Computed values

C4H14N2O10S2V (P-1); r2SCAN+U+rVV10; E_hull: 114 meV atom⁻¹; density: 2.03 g/cm^3
Ca6In2N (Fm-3m); r2SCAN; E_hull: 0.0 meV atom⁻¹; E_coh: 3.10 eV per atom; density: 3.18 g/cm^3
BiAuF8 (P21/m); r2SCAN+rVV10; E_hull: 0.0 meV atom⁻¹; E_coh: 3.02 eV per atom; density: 6.62 g/cm^3; E_form (SOC): -1.645 eV per atom
K2Nb3O5Cl7 (C2/c); r2SCAN; E_hull: 0.0 meV atom⁻¹; E_coh: 4.92 eV per atom; density: 2.97 g/cm^3